Calculations on Ge2RuY [Immm] with r²SCAN yield an electron occupation of the 4p subshell per germanium atom of 2.7 and an occupied Ge 4p band center relative to the Fermi level of -2.97 eV.
With r²SCAN, we obtain for BCo3In [Pm-3m] an electron occupation of the 3d subshell per cobalt atom of 7.9, an occupied Co 3d band center relative to the Fermi level of -2.08 eV, an electron occupation of the 5s subshell per indium atom of 1.2, an occupied In 5s band center relative to the Fermi level of -6.56 eV, an electron occupation of the 5p subshell per indium atom of 2.3 and an occupied In 5p band center relative to the Fermi level of -3.71 eV.
Calculations on ZrSn(PO4)2 [C2/m] with r²SCAN yield an electron occupation of the 4d subshell per zirconium atom of 1.7, an occupied Zr 4d band centre relative to the VBM of -4.76 eV, an electron occupation of the 5s subshell per tin atom of 1.9, an occupied Sn 5s band centre relative to the VBM of -3.36 eV, an electron occupation of the 5p subshell per tin atom of 0.8 and an occupied Sn 5p band centre relative to the VBM of -4.04 eV.
With r²SCAN, we obtain for GaPtSb [F-43m] an electron occupation of the 5d subshell per platinum atom of 9.0, an occupied Pt 5d band center relative to the Fermi level of -4.37 eV, an electron occupation of the 4s subshell per gallium atom of 1.3, an occupied Ga 4s band center relative to the Fermi level of -6.58 eV, an electron occupation of the 4p subshell per gallium atom of 2.0 and an occupied Ga 4p band center relative to the Fermi level of -4.67 eV.
Calculations on CuNi2Ti [Pmmn] with r²SCAN yield an electron occupation of the 3d subshell per titanium atom of 3.0, an occupied Ti 3d band center relative to the Fermi level of -2.42 eV, an electron occupation of the 3d subshell per nickel atom of 8.9, an occupied Ni 3d band center relative to the Fermi level of -2.05 eV, an electron occupation of the 3d subshell per copper atom of 9.7 and an occupied Cu 3d band center relative to the Fermi level of -3.45 eV.
With r²SCAN, we obtain for Rb2TlYF6 [P21/c] an electron occupation of the 4p subshell per rubidium atom of 6.0, an occupied Rb 4p band centre relative to the VBM of -8.37 eV, an electron occupation of the 6s subshell per thallium atom of 1.9, an occupied Tl 6s band centre relative to the VBM of -1.88 eV, an electron occupation of the 6p subshell per thallium atom of 0.4 and an occupied Tl 6p band centre relative to the VBM of -2.82 eV.
With r²SCAN, we obtain for TaRu2Rh [P4/mmm] an electron occupation of the 5d subshell per tantalum atom of 3.8, an occupied Ta 5d band center relative to the Fermi level of -2.97 eV, an electron occupation of the 4d subshell per ruthenium atom of 7.2, an occupied Ru 4d band center relative to the Fermi level of -2.64 eV, an electron occupation of the 4d subshell per rhodium atom of 8.2 and an occupied Rh 4d band center relative to the Fermi level of -3.07 eV.
Calculations on TiRh5Ga4 [P4/mmm] with r²SCAN yield an electron occupation of the 4p subshell per gallium atom of 2.1 and an occupied Ga 4p band center relative to the Fermi level of -4.77 eV.
With r²SCAN+rVV10, we obtain for C12H11CdCl2N5O3 [P-1] an electron occupation of the 4d subshell per cadmium atom of 10, an occupied Cd 4d band centre relative to the VBM of -6.86 eV, an electron occupation of the 2p subshell per carbon atom of 2.7, an occupied C 2p band centre relative to the VBM of -5.13 eV, an electron occupation of the 2p subshell per oxygen atom of 4.5 and an occupied O 2p band centre relative to the VBM of -3.30 eV.
Calculations on Ni3Sn2V(PO4)6 [R3] with r²SCAN+U yield an electron occupation of the 3d subshell per nickel atom of 8.2, an occupied Ni 3d band centre relative to the VBM of -2.29 eV, an electron occupation of the 5s subshell per tin atom of 0.7, an occupied Sn 5s band centre relative to the VBM of -8.68 eV, an electron occupation of the 5p subshell per tin atom of 0.9 and an occupied Sn 5p band centre relative to the VBM of -6.51 eV.
Calculations on KO12PS2Sb2 [P-1] with r²SCAN yield an electron occupation of the 3p subshell per potassium atom of 6.0, an occupied K 3p band centre relative to the VBM of -11.18 eV, an electron occupation of the 5s subshell per antimony atom of 1.7, an occupied Sb 5s band centre relative to the VBM of -5.58 eV, an electron occupation of the 5p subshell per antimony atom of 1.4 and an occupied Sb 5p band centre relative to the VBM of -4.59 eV.
With r²SCAN, we obtain for P7V12 [P-6] an electron occupation of the 3d subshell per vanadium atom of 4.1, an occupied V 3d band center relative to the Fermi level of -2.34 eV, an electron occupation of the 3p subshell per phosphorus atom of 3.7 and an occupied P 3p band center relative to the Fermi level of -5.01 eV.
Calculations on As2F18PbXe3 [C2/m] with r²SCAN+rVV10 yield an electron occupation of the 6s subshell per lead atom of 1.9, an occupied Pb 6s band centre relative to the VBM of -3.73 eV, an electron occupation of the 6p subshell per lead atom of 0.6, an occupied Pb 6p band centre relative to the VBM of -3.86 eV, an electron occupation of the 4s subshell per arsenic atom of 0.6 and an occupied As 4s band centre relative to the VBM of -9.14 eV.
Calculations on Al7Pt4Sc3 [C2/m] with r²SCAN yield an electron occupation of the 3d subshell per scandium atom of 1.8, an occupied Sc 3d band center relative to the Fermi level of -2.09 eV, an electron occupation of the 5d subshell per platinum atom of 9.0, an occupied Pt 5d band center relative to the Fermi level of -4.20 eV, an electron occupation of the 3p subshell per aluminum atom of 2.3 and an occupied Al 3p band center relative to the Fermi level of -3.71 eV.
Calculations on Rb3SiS3 [C2/m] with r²SCAN+rVV10 yield an electron occupation of the 4p subshell per rubidium atom of 6.0, an occupied Rb 4p band centre relative to the VBM of -10.66 eV, an electron occupation of the 3p subshell per silicon atom of 2.4, an electron occupation of the 3p subshell per sulfur atom of 5.1 and an occupied S 3p band centre relative to the VBM of -1.68 eV.
With r²SCAN, we obtain for CuAuIn [Imma] an electron occupation of the 3d subshell per copper atom of 9.8, an occupied Cu 3d band center relative to the Fermi level of -2.70 eV, an electron occupation of the 5d subshell per gold atom of 9.7, an occupied Au 5d band center relative to the Fermi level of -5.06 eV, an electron occupation of the 5s subshell per indium atom of 1.3 and an occupied In 5s band center relative to the Fermi level of -5.39 eV.
Calculations on Al4Au3Ca2Ga [P-4m2] with r²SCAN yield an electron occupation of the 5d subshell per gold atom of 9.6, an occupied Au 5d band center relative to the Fermi level of -5.57 eV, an electron occupation of the 4s subshell per gallium atom of 1.1, an occupied Ga 4s band center relative to the Fermi level of -6.70 eV, an electron occupation of the 4p subshell per gallium atom of 2.6 and an occupied Ga 4p band center relative to the Fermi level of -3.38 eV.
Calculations on Fe2Ir5Ni [I4/mmm] with r²SCAN yield an electron occupation of the 3d subshell per iron atom of 6.5, an occupied Fe 3d band center relative to the Fermi level of -3.57 eV, an electron occupation of the 3d subshell per nickel atom of 8.8, an occupied Ni 3d band center relative to the Fermi level of -2.01 eV, an electron occupation of the 5d subshell per iridium atom of 8.0 and an occupied Ir 5d band center relative to the Fermi level of -3.49 eV.
With r²SCAN+U, we obtain for Cs2Fe(CO3)2 [C2/m] an electron occupation of the 5p subshell per cesium atom of 5.9, an occupied Cs 5p band centre relative to the VBM of -7.90 eV, an electron occupation of the 3d subshell per iron atom of 6.2, an occupied Fe 3d band centre relative to the VBM of -3.35 eV, an electron occupation of the 2p subshell per carbon atom of 1.4 and an occupied C 2p band centre relative to the VBM of -7.02 eV.
With r²SCAN+rVV10, we obtain for magnesium tetrachloroaluminate (MgAl2Cl8) [C2/c] an electron occupation of the 3p subshell per aluminum atom of 1.5, an electron occupation of the 3p subshell per chlorine atom of 5.5 and an occupied Cl 3p band centre relative to the VBM of -1.56 eV.
With r²SCAN, we obtain for AgAu4Ba8 [C2/m] an electron occupation of the 5p subshell per barium atom of 6.0, an occupied Ba 5p band center relative to the Fermi level of -14.55 eV, an electron occupation of the 4d subshell per silver atom of 9.9, an occupied Ag 4d band center relative to the Fermi level of -4.50 eV, an electron occupation of the 5d subshell per gold atom of 9.8 and an occupied Au 5d band center relative to the Fermi level of -4.80 eV.
With r²SCAN, we obtain for AuBa2RhSr6 [Fm-3m] an electron occupation of the 5p subshell per barium atom of 6.0, an occupied Ba 5p band center relative to the Fermi level of -14.93 eV, an electron occupation of the 4d subshell per rhodium atom of 9.2, an occupied Rh 4d band center relative to the Fermi level of -1.67 eV, an electron occupation of the 5d subshell per gold atom of 9.9 and an occupied Au 5d band center relative to the Fermi level of -4.69 eV.
Calculations on C7H5ClN2O [P21/c] with r²SCAN+rVV10 yield an electron occupation of the 2p subshell per nitrogen atom of 3.9, an occupied N 2p band centre relative to the VBM of -5.40 eV, an electron occupation of the 3p subshell per chlorine atom of 5.1 and an occupied Cl 3p band centre relative to the VBM of -3.85 eV.
With r²SCAN+rVV10, we obtain for C12H26Cl2N6O12Pd [P-1] an electron occupation of the 2p subshell per nitrogen atom of 3.0, an occupied N 2p band centre relative to the VBM of -6.29 eV, an electron occupation of the 1s subshell per hydrogen atom of 0.6, an occupied H 1s band centre relative to the VBM of -5.47 eV, an electron occupation of the 4d subshell per palladium atom of 8.8 and an occupied Pd 4d band centre relative to the VBM of -1.35 eV.
Calculations on Y2Ga3Al3 [R-3m] with r²SCAN yield an electron occupation of the 4d subshell per yttrium atom of 2.5, an occupied Y 4d band center relative to the Fermi level of -2.43 eV, an electron occupation of the 4s subshell per gallium atom of 1.1, an occupied Ga 4s band center relative to the Fermi level of -6.17 eV, an electron occupation of the 4p subshell per gallium atom of 2.0 and an occupied Ga 4p band center relative to the Fermi level of -3.21 eV.
Calculations on CoMgO3 [P-1] with r²SCAN+U yield an electron occupation of the 3d subshell per cobalt atom of 6.9, an occupied Co 3d band centre relative to the VBM of -3.42 eV, an electron occupation of the 2p subshell per oxygen atom of 5.1 and an occupied O 2p band centre relative to the VBM of -2.82 eV.
With r²SCAN, we obtain for CaIr2ScTi [I-4m2] an electron occupation of the 3d subshell per scandium atom of 1.9, an occupied Sc 3d band center relative to the Fermi level of -2.32 eV, an electron occupation of the 3d subshell per titanium atom of 2.8, an occupied Ti 3d band center relative to the Fermi level of -2.10 eV, an electron occupation of the 5d subshell per iridium atom of 8.2 and an occupied Ir 5d band center relative to the Fermi level of -2.85 eV.
Calculations on BF15O3Te3 [P63/m] with r²SCAN+rVV10 yield an electron occupation of the 2p subshell per oxygen atom of 4.9, an occupied O 2p band centre relative to the VBM of -1.94 eV, an electron occupation of the 2p subshell per fluorine atom of 5.5 and an occupied F 2p band centre relative to the VBM of -2.19 eV.
Calculations on NbPt2Rh4 [P1] with r²SCAN yield an electron occupation of the 4d subshell per niobium atom of 4.0, an occupied Nb 4d band center relative to the Fermi level of -3.33 eV, an electron occupation of the 4d subshell per rhodium atom of 8.2, an occupied Rh 4d band center relative to the Fermi level of -2.90 eV, an electron occupation of the 5d subshell per platinum atom of 8.9 and an occupied Pt 5d band center relative to the Fermi level of -3.89 eV.
Calculations on TaPdPtCu [I-4m2] with r²SCAN yield an electron occupation of the 3d subshell per copper atom of 9.7 and an occupied Cu 3d band center relative to the Fermi level of -3.43 eV.
With r²SCAN, we obtain for naldrettite (Pd2Sb) an electron occupation of the 4d subshell per palladium atom of 9.4, an occupied Pd 4d band center relative to the Fermi level of -3.17 eV, an electron occupation of the 5s subshell per antimony atom of 1.6, an occupied Sb 5s band center relative to the Fermi level of -10.17 eV, an electron occupation of the 5p subshell per antimony atom of 3.3 and an occupied Sb 5p band center relative to the Fermi level of -4.32 eV.
Calculations on CuPtSi2Zr [I-4m2] with r²SCAN yield an electron occupation of the 4d subshell per zirconium atom of 3.2, an occupied Zr 4d band center relative to the Fermi level of -2.63 eV, an electron occupation of the 5d subshell per platinum atom of 9.0, an occupied Pt 5d band center relative to the Fermi level of -4.85 eV, an electron occupation of the 3d subshell per copper atom of 9.7 and an occupied Cu 3d band center relative to the Fermi level of -3.82 eV.